Computed values

Task: estimate the r²SCAN+rVV10 result for C13H12ClNO (space group P21).
Answer: electron density-of-states effective mass 4.3 m0, NC (300 K) 2.2e+20 per cm³, splitting between the lowest and second-lowest conduction bands 0.00 eV, valence-band hole effective mass 12 m0, effective hole mass for density of states calculations 11 m0 and effective valence band density of states (300 K) 9.3e+20 per cm³

Task: estimate the r²SCAN+rVV10 result for As4Ba5 (space group Cmce).
Answer: electron density-of-states effective mass 7.3 m0, NC (300 K) 4.9e+20 per cm³, splitting between the lowest and second-lowest conduction bands 0.00 eV, valence-band hole effective mass 0.77 m0, effective hole mass for density of states calculations 0.92 m0 and effective valence band density of states (300 K) 2.2e+19 per cm³

Q: What does r²SCAN give for CaO2Zn (space group P3121)?
A: The electron density-of-states effective mass is 0.40 m0, the NC (300 K) is 6.4e+18 per cm³, the splitting between the lowest and second-lowest conduction bands is 2.92 eV, the valence-band hole effective mass is 6.0 m0, the effective hole mass for density of states calculations is 9.5 m0 and the effective valence band density of states (300 K) is 7.3e+20 per cm³.

Task: estimate the r²SCAN result for FH3MgRb2 (space group Immm).
Answer: electron density-of-states effective mass 0.93 m0, NC (300 K) 2.3e+19 per cm³, splitting between the lowest and second-lowest conduction bands 0.64 eV, valence-band hole effective mass 1.8 m0, effective hole mass for density of states calculations 3.7 m0 and effective valence band density of states (300 K) 1.8e+20 per cm³

Q: What does r²SCAN give for Fr2RbAmF6 (space group R-3m)?
A: The electron density-of-states effective mass is 17 m0, the NC (300 K) is 1.8e+21 per cm³, the CB1–CB2 separation within the CBM spin channel is 1.28 eV, the spin splitting between the conduction band edges is 1.42 eV, the effective hole mass for density of states calculations is 33 m0 and the effective valence band density of states (300 K) is 4.7e+21 per cm³.

Task: estimate the r²SCAN result for O5Sc2Se2Ti2 (space group I4/mmm).
Answer: electron density-of-states effective mass 2.1 m0, NC (300 K) 7.8e+19 per cm³, splitting between the lowest and second-lowest conduction bands 0.02 eV, valence-band hole effective mass 0.74 m0, effective hole mass for density of states calculations 3.0 m0 and effective valence band density of states (300 K) 1.3e+20 per cm³

Q: What does r²SCAN give for Ag2TiF6 (space group P-31m)?
A: The electron density-of-states effective mass is 18 m0, the NC (300 K) is 1.9e+21 per cm³, the splitting between the lowest and second-lowest conduction bands is 0.00 eV, the valence-band hole effective mass is 9.2 m0, the effective hole mass for density of states calculations is 12 m0 and the effective valence band density of states (300 K) is 1e+21 per cm³.

Task: estimate the r²SCAN+rVV10 result for Cl6KPdZn (space group C2).
Answer: electron density-of-states effective mass 14 m0, NC (300 K) 1.2e+21 per cm³, CB1–CB2 separation within the CBM spin channel 0.05 eV, valence-band hole effective mass 8.2 m0, effective hole mass for density of states calculations 6.4 m0 and effective valence band density of states (300 K) 4.1e+20 per cm³

Task: estimate the r²SCAN+U+rVV10 result for Br6CrNa2Sn (space group P1).
Answer: electron density-of-states effective mass 5.0 m0, NC (300 K) 2.8e+20 per cm³, CB1–CB2 separation within the CBM spin channel 1.41 eV, valence-band hole effective mass 3.7 m0, effective hole mass for density of states calculations 3.6 m0 and effective valence band density of states (300 K) 1.7e+20 per cm³

Task: estimate the r²SCAN result for AuBaFS (space group Cmme).
Answer: electron density-of-states effective mass 0.81 m0, NC (300 K) 1.8e+19 per cm³, splitting between the lowest and second-lowest conduction bands 0.45 eV, valence-band hole effective mass 0.44 m0, effective hole mass for density of states calculations 1.0 m0 and effective valence band density of states (300 K) 2.6e+19 per cm³

Task: estimate the r²SCAN+rVV10 result for BiMg3Sb (space group P3m1).
Answer: electron density-of-states effective mass 0.73 m0, NC (300 K) 1.6e+19 per cm³, splitting between the lowest and second-lowest conduction bands 0.96 eV, valence-band hole effective mass 0.26 m0, effective hole mass for density of states calculations 0.54 m0 and effective valence band density of states (300 K) 9.9e+18 per cm³

Q: What does r²SCAN give for MnO12Te3Tl2 (space group R-3m)?
A: The electron density-of-states effective mass is 2.4 m0, the NC (300 K) is 9.5e+19 per cm³, the CB1–CB2 separation within the CBM spin channel is 0.52 eV, the valence-band hole effective mass is 4.7 m0, the effective hole mass for density of states calculations is 7.8 m0 and the effective valence band density of states (300 K) is 5.5e+20 per cm³.

Q: What does r²SCAN+rVV10 give for Rb3Cr2PuSe6 (space group C2/m)?
A: The electron density-of-states effective mass is 1.9 m0, the NC (300 K) is 6.5e+19 per cm³, the CB1–CB2 separation within the CBM spin channel is 0.13 eV, the spin splitting between the conduction band edges is 0.87 eV, the valence-band hole effective mass is 7.9 m0 and the effective hole mass for density of states calculations is 2.7 m0.

Q: What does r²SCAN+rVV10 give for CsCuO2Rb2 (space group Pnnm)?
A: The electron density-of-states effective mass is 0.56 m0, the NC (300 K) is 1.1e+19 per cm³, the splitting between the lowest and second-lowest conduction bands is 0.94 eV, the valence-band hole effective mass is 12 m0, the effective hole mass for density of states calculations is 21 m0 and the effective valence band density of states (300 K) is 2.4e+21 per cm³.

Task: estimate the r²SCAN+U result for Ba(VO)2(HSeO3)2(SeO3)2 (space group P21/c).
Answer: electron density-of-states effective mass 5.1 m0, NC (300 K) 2.9e+20 per cm³, CB1–CB2 separation within the CBM spin channel 0.00 eV, spin splitting between the conduction band edges 0.65 eV, valence-band hole effective mass 8.7 m0 and effective hole mass for density of states calculations 4.9 m0

Task: estimate the r²SCAN result for Ba3In2O5Cl2 (space group I4/mmm).
Answer: electron density-of-states effective mass 0.36 m0, NC (300 K) 5.5e+18 per cm³, splitting between the lowest and second-lowest conduction bands 0.97 eV, valence-band hole effective mass 0.85 m0, effective hole mass for density of states calculations 2.4 m0 and effective valence band density of states (300 K) 9.2e+19 per cm³